First-principles data

Crystal & Space group & Functional & Volume of the conventional unit cell (Z = 1) [Å³] \\
\hline
Sc6IrP2 & P-62m & DFT-r2SCAN & 174.4 \\